DFT results

[r²SCAN+U] thortveitite-type Cr2O7P2: bulk/shear modulus ratio = 2.11, longitudinal sound velocity = 6.65 km s⁻¹, vt = 3.58 km s⁻¹, Debye velocity = 4.00 km s⁻¹, Debye temperature θD = 524 K, minimum lattice thermal conductivity κ_min = 1.5 W/m-K
[r2SCAN] double perovskite Ca2InO6Sb: bulk/shear modulus ratio = 1.98, longitudinal sound velocity = 6.93 km s⁻¹, vt = 3.81 km s⁻¹, Debye velocity = 4.24 km s⁻¹, Debye temperature θD = 545 K, minimum lattice thermal conductivity κ_min = 1.5 W/m-K
[r²SCAN+rVV10] C9H10N3O9Sm (P-1): bulk/shear modulus ratio = 2.51, longitudinal sound velocity = 3.98 km s⁻¹, vt = 2.03 km s⁻¹, Debye velocity = 2.28 km s⁻¹, Debye temperature θD = 314 K, minimum lattice thermal conductivity κ_min = 0.96 W/m-K
[r2SCAN] orthorhombic AuLa4Pt3 (Pmm2, No. 25) (remark: metallic, and in good metals electrons carry most of the heat): bulk/shear modulus ratio = 4.35, longitudinal sound velocity = 3.20 km s⁻¹, vt = 1.34 km s⁻¹, Debye velocity = 1.52 km s⁻¹, Debye temperature θD = 153 K, minimum lattice thermal conductivity κ_min = 0.37 W/m-K